| compound | functional | remark | result |
|---|---|---|---|
| In$_{2}$Si$_{2}$O$_{7}$ (010) (C2/m)/HfS$_{2}$ (0001) (P-3m1) heterostructure | r2SCAN+rVV10 with HSE06 band edges | - | valence-band edge of In$_{2}$Si$_{2}$O$_{7}$ above that of HfS$_{2}$ -0.399 eV; conduction-band edge of In$_{2}$Si$_{2}$O$_{7}$ above that of HfS$_{2}$ 2.53 eV |
| GeTe (100) (Fm-3m)/KHoS$_{2}$ (10-14) (R-3m) heterostructure | r2SCAN+rVV10 with HSE06 band edges | 4f levels left out | valence-band edge of GeTe above that of KHoS$_{2}$ 2.24 eV; conduction-band edge of GeTe above that of KHoS$_{2}$ -0.663 eV |
| R-3m Al4C3(0001) on F-43m BeS(111)B | r2SCAN+rVV10 with HSE06 band edges | - | valence-band edge of Al$_{4}$C$_{3}$ above that of BeS 1.77 eV; conduction-band edge of Al$_{4}$C$_{3}$ above that of BeS -0.17 eV |
| Pnnm FeAs2(010) on P4/nmm SrTiN2(001) | r2SCAN+rVV10 with HSE06 band edges | - | valence-band edge of FeAs$_{2}$ above that of SrTiN$_{2}$ -0.54 eV; conduction-band edge of FeAs$_{2}$ above that of SrTiN$_{2}$ -1.13 eV |
| ZrO$_{2}$ (111) (Fm-3m)/CaSO$_{4}$ (100) (Cmcm) heterostructure | r2SCAN+rVV10 with HSE06 band edges | - | valence-band edge of ZrO$_{2}$ above that of CaSO$_{4}$ 0.81 eV; conduction-band edge of ZrO$_{2}$ above that of CaSO$_{4}$ -2.41 eV |
| Gd$_{2}$O$_{3}$ (110) (Ia-3)/GdAlO$_{3}$ (001) (Pnma) heterostructure | r2SCAN+rVV10 with HSE06 band edges | 4f levels left out | valence-band edge of Gd$_{2}$O$_{3}$ above that of GdAlO$_{3}$ 0.18 eV; conduction-band edge of Gd$_{2}$O$_{3}$ above that of GdAlO$_{3}$ -1.26 eV |
| I-42d AgAlSe2(101) on P-4m2 InGaP2(100) [zincblende (110)] | r2SCAN+rVV10 with HSE06 band edges | - | valence-band edge of AgAlSe$_{2}$ above that of InGaP$_{2}$ -0.15 eV; conduction-band edge of AgAlSe$_{2}$ above that of InGaP$_{2}$ 0.38 eV |
| GaP (111)A (F-43m)/YOF (0001) (R-3m) heterostructure, lattice match 2 | r2SCAN+rVV10 with HSE06 band edges | - | valence-band edge of GaP above that of YOF 3.47 eV; conduction-band edge of GaP above that of YOF -0.981 eV |
| CdCN$_{2}$ (01-12) (R-3m)/SrO (100) (Fm-3m) heterostructure | r2SCAN+rVV10 with HSE06 band edges | - | valence-band edge of CdCN$_{2}$ above that of SrO 0.125 eV; conduction-band edge of CdCN$_{2}$ above that of SrO -1.05 eV |
| I41/a ZrGeO4(001) on P63mc AlN(10-10) | r2SCAN+rVV10 with HSE06 band edges | - | valence-band edge of ZrGeO$_{4}$ above that of AlN -1.85 eV; conduction-band edge of ZrGeO$_{4}$ above that of AlN -1.67 eV |
| InSe (0001) (P6$_{3}$/mmc)/KNdS$_{2}$ (0001) (R-3m) heterostructure | r2SCAN+rVV10 with HSE06 band edges | 4f levels left out | valence-band edge of InSe above that of KNdS$_{2}$ -0.90 eV; conduction-band edge of InSe above that of KNdS$_{2}$ -2.85 eV |
| Nb$_{2}$O$_{5}$ (111) (C2/c)/SiO$_{2}$ (110) (I-42d) heterostructure | r2SCAN+rVV10 with HSE06 band edges | - | valence-band edge of Nb$_{2}$O$_{5}$ above that of SiO$_{2}$ 0.98 eV |
| Fdd2 Ag2O3(010) on R-3c LaAlO3(11-20), fit 2 | r2SCAN+rVV10 with HSE06 band edges | - | valence-band edge of Ag$_{2}$O$_{3}$ above that of LaAlO$_{3}$ -0.0791 eV; conduction-band edge of Ag$_{2}$O$_{3}$ above that of LaAlO$_{3}$ -3.62 eV |
| La$_{2}$O$_{2}$S (0001) (P-3m1)/WS$_{2}$ (0001) (P6$_{3}$/mmc) heterostructure | r2SCAN+rVV10 with HSE06 band edges | - | valence-band edge of La$_{2}$O$_{2}$S above that of WS$_{2}$ -0.235 eV; conduction-band edge of La$_{2}$O$_{2}$S above that of WS$_{2}$ 2.34 eV |
| P42/mnm MgF2(110) on Pn-3m SiC2N4(110) | r2SCAN+rVV10 with HSE06 band edges | - | valence-band edge of MgF$_{2}$ above that of SiC$_{2}$N$_{4}$ -1.56 eV; conduction-band edge of MgF$_{2}$ above that of SiC$_{2}$N$_{4}$ 2.51 eV |
| CsBr (110) (Pm-3m)/AlF$_{3}$ (11-20) (R-3c) heterostructure, lattice match 2 | r2SCAN+rVV10 with HSE06 band edges | - | valence-band edge of CsBr above that of AlF$_{3}$ 6.07 eV; conduction-band edge of CsBr above that of AlF$_{3}$ 0.893 eV |
| CdSnAs$_{2}$ (110) (I-42d)/CuInTe$_{2}$ (110) (I-42d) heterostructure | r2SCAN+rVV10 | not checked against measurements | valence-band edge of CdSnAs$_{2}$ above that of CuInTe$_{2}$ -0.41 eV; conduction-band edge of CdSnAs$_{2}$ above that of CuInTe$_{2}$ -0.70 eV |
| SiGe (110) (F-43m)/Gd$_{3}$NbO$_{7}$ (100) (Cmcm) heterostructure | r2SCAN+rVV10 with HSE06 band edges | 4f levels left out | valence-band edge of SiGe above that of Gd$_{3}$NbO$_{7}$ 3.74 eV; conduction-band edge of SiGe above that of Gd$_{3}$NbO$_{7}$ 0.49 eV |
| RbTmS$_{2}$ (10-14) (R-3m)/V$_{2}$MoO$_{8}$ (010) (Cmm2) heterostructure | r2SCAN+rVV10 with HSE06 band edges | 4f levels left out | valence-band edge of RbTmS$_{2}$ above that of V$_{2}$MoO$_{8}$ 1.31 eV; conduction-band edge of RbTmS$_{2}$ above that of V$_{2}$MoO$_{8}$ 2.54 eV |
| P3121 GeO2(10-10) on Fd-3m MgAl2O4(111) | r2SCAN+rVV10 with HSE06 band edges | - | valence-band edge of GeO$_{2}$ above that of MgAl$_{2}$O$_{4}$ -0.67 eV; conduction-band edge of GeO$_{2}$ above that of MgAl$_{2}$O$_{4}$ -2.51 eV |
| InGaAs$_{2}$ (112) (P-4m2) [zincblende (110)]/HgCdTe$_{2}$ (100) (P-4m2) [zincblende (110)] heterostructure | r2SCAN+rVV10 with HSE06 band edges | - | valence-band edge of InGaAs$_{2}$ above that of HgCdTe$_{2}$ 0.30 eV; conduction-band edge of InGaAs$_{2}$ above that of HgCdTe$_{2}$ 0.43 eV |
| RbO (001) (Immm)/GeTe (110) (Fm-3m) heterostructure | r2SCAN+rVV10 with HSE06 band edges | - | valence-band edge of RbO above that of GeTe -0.45 eV; conduction-band edge of RbO above that of GeTe 2.77 eV |
| CuGaSe$_{2}$ (101) (I-42d)/CuInS$_{2}$ (101) (I-42d) heterostructure, lattice match 2 | r2SCAN+rVV10 with HSE06 band edges | not checked against measurements | valence-band edge of CuGaSe$_{2}$ above that of CuInS$_{2}$ 0.23 eV; conduction-band edge of CuGaSe$_{2}$ above that of CuInS$_{2}$ 0.40 eV |
| SiO$_{2}$ (101) (P4$_{1}$2$_{1}$2)/CdP$_{2}$ (100) (Pna2$_{1}$) heterostructure | r2SCAN+rVV10 with HSE06 band edges | - | valence-band edge of SiO$_{2}$ above that of CdP$_{2}$ -3.57 eV; conduction-band edge of SiO$_{2}$ above that of CdP$_{2}$ 1.87 eV |